IrLa2 in Cmc2_1, orthorhombic
functional: r2SCAN
cohesive energy with spin-orbit coupling: 5.32 eV/atom

Rb2ZnPt2O6 in C2/m
functional: r2SCAN
cohesive energy with spin-orbit coupling: 3.96 eV/atom

RbPtF6 in P-1
functional: r2SCAN
cohesive energy with spin-orbit coupling: 3.38 eV/atom

N4Ta2Zn in Fd-3m, cubic
functional: r2SCAN
cohesive energy with spin-orbit coupling: 6.08 eV/atom

AlFeHfIr in F-43m, cubic
functional: r2SCAN
cohesive energy with spin-orbit coupling: 5.87 eV/atom

CaHfIrO6 in P-31c, trigonal
functional: r2SCAN
cohesive energy with spin-orbit coupling: 5.81 eV/atom

Cl2PtS2 in C2/m, monoclinic
functional: r2SCAN+rVV10
cohesive energy with spin-orbit coupling: 3.37 eV/atom

Pt6Rh5V in Immm, orthorhombic
functional: r2SCAN
cohesive energy with spin-orbit coupling: 5.35 eV/atom

tetragonal tungsten bronze K2LaO15Ta5
functional: r2SCAN
cohesive energy with spin-orbit coupling: 6.90 eV/atom

alpha-OsP4
functional: r2SCAN
cohesive energy with spin-orbit coupling: 4.71 eV/atom

cotunnite HfO2 in Pnma
functional: r2SCAN
cohesive energy with spin-orbit coupling: 7.58 eV/atom
observed: HfO2 (phase not stated): cohesive energy 7.815 eV per atom (heats of formation)

Hf2N2O in P1, triclinic
functional: r2SCAN
cohesive energy with spin-orbit coupling: 7.36 eV/atom